First-principles data

| Compound | Symmetry | Functional | Remark | Result |
|---|---|---|---|---|
| C-type lutetium(III) oxide | - | AM05 | - | unit cell volume 1112 Å³; number of formula units Z 16 |
| LiI | P-3m1 | PET-OMat-S+D3(BJ) (machine-learned potential) | - | unit cell volume 122.4 Å³; number of atoms in the cell 4 |
| Zn$_{6}$Se$_{4}$TeS | C222, no. 21 | DFT-PBEsol | - | cell volume (Z = 2) 545.0 Å³ |
| orthorhombic sodium fluoborate | - | AM05 | - | unit-cell volume 308.4 Å³; number of formula units Z 4; volume per atom 12.85 Å³ |
| Ti$_{3}$VC$_{3}$N | Amm2, no. 38 | GFN1-xTB (tight binding) | - | conventional cell volume (16 atoms) 146.0 Å³ |
| MgCl2 | P42/mnm | PET-MAD-S 1.6+D3(BJ) (machine-learned potential) | - | unit cell volume 128.7 Å³; number of atoms in the cell 6; volume per atom 21.45 Å³ |
| KAs$_{2}$ | Fd-3m, no. 227 | MACE-MPA-0 (machine-learned potential) | - | unit cell volume 581.3 Å³; number of formula units Z 8; volume per atom 24.22 Å³ |
| Sr2NiSO6 | I4/m | DFT-r2SCAN | - | cell volume 213.7 Å³; number of atoms in the cell 20 |
| MgInBr$_{2}$Cl | P4/mmm, no. 123 | DFT-HSE06 | - | volume of the conventional unit cell (Z = 1) 140.8 Å³; volume per atom 28.16 Å³ |
| Sn$_{2}$HfSiO$_{8}$ | Imm2, no. 44 | DFT-PBEsol | - | unit cell volume 267.0 Å³; number of formula units Z 2 |
| CrAl$_{3}$ | P6$_{3}$/mmc, no. 194 | DFT-PBEsol | - | unit cell volume (8 atoms) 115.1 Å³ |
| sulfuric anhydride | P2$_{1}$/c, no. 14 | PET-OMat-S+D3(BJ) (machine-learned potential) | - | unit-cell volume (Z = 4) 216.2 Å³ |
| Au2O3 | Fdd2 | PET-OMat-S (machine-learned potential) | - | unit-cell volume 553.7 Å³; number of formula units Z 8 |
| La$_{3}$YFe$_{4}$O$_{12}$ | Im-3m, no. 229 | DFT-PBEsol | - | unit cell volume (Z = 2) 436.9 Å³ |
| chalcopyrite copper gallium ditelluride | - | BEEF-vdW | - | volume of the unit cell (16 atoms) 464.1 Å³ |
| GaB$_{4}$As$_{4}$Sb | I-4, no. 82 | DFT (LDA) | - | unit cell volume (20 atoms) 311.5 Å³; volume per atom 15.58 Å³ |
| Lu$_{2}$OSe$_{2}$ | P2$_{1}$/c, no. 14 | r2SCAN+rVV10 | - | volume of the conventional unit cell (Z = 4) 393.4 Å³ |
| PdRh2Se4 | C2/m | r2SCAN+rVV10 | - | unit cell volume 265.3 Å³; number of atoms in the cell 14 |
| AlGaP$_{2}$ | R3m, no. 160 | PET-OMAD-S (machine-learned potential) | - | unit cell volume (hexagonal axes) 243.5 Å³; number of formula units Z 3; volume per atom 20.29 Å³ |
| Zn2Te3O8 | C2/c | MACE-MPA-0 (machine-learned potential) | - | unit cell volume 804.4 Å³; number of atoms in the cell 52; volume per atom 15.47 Å³ |
| WOs$_{2}$Ni | P4/mmm, no. 123 | r2SCAN-L | - | volume of the conventional unit cell (4 atoms) 55.37 Å³ |
| ordered Al$_{1.5}$Ga$_{0.5}$S$_{3}$ | R3, no. 146 | MACE-MPA-0 (machine-learned potential) | - | conventional cell volume (hexagonal axes) 537.1 Å³; number of atoms in the cell 30 |
| KRbAuBr3Cl | Pm | DFT-PBEsol | - | volume of the unit cell 235.3 Å³; number of atoms in the cell 7 |
| ZnSc$_{4}$P$_{4}$S | R3m, no. 160 | MACE-MPA-0 (machine-learned potential) | - | cell volume V (hexagonal axes) 757.7 Å³; number of atoms in the cell 30 |
| Li$_{2}$MnGeO$_{4}$ | Pmn2$_{1}$, no. 31 | r2SCAN+rVV10 | - | volume of the unit cell (Z = 2) 175.0 Å³ |
| Cu2GeO4 | P42/mcm | r2SCAN+U | - | unit cell volume 163.1 Å³; number of formula units Z 2 |
| Cu$_{9}$Al | Pmma, no. 51 | DFT-r2SCAN | - | volume of the unit cell (Z = 2) 234.2 Å³; volume per atom 11.71 Å³ |
| Ag8SiS6 | Pna21 | DFT-r2SCAN | - | volume of the unit cell (60 atoms) 1190 Å³; volume per atom 19.83 Å³ |
| ScHf$_{2}$N$_{2}$ | Immm, no. 71 | DFT-r2SCAN | - | volume of the unit cell (Z = 2) 140.4 Å³ |
| Ge$_{4}$SnSSe$_{4}$ | R3m, no. 160 | DFT-r2SCAN | doubtful: it relaxed to a cell whose proportions differ from the given one's by over 8% | unit cell volume (hexagonal axes, 30 atoms) 727.2 Å³ |
| RaCuAmO2(BO3) | P4bm | r2SCAN+U | - | volume of the conventional unit cell (18 atoms) 234.5 Å³ |
| SrGe$_{3}$Se$_{4}$ | R3m, no. 160 | B3LYP | - | cell volume V (hexagonal axes) 733.2 Å³; number of atoms in the cell 24; volume per atom 30.55 Å³ |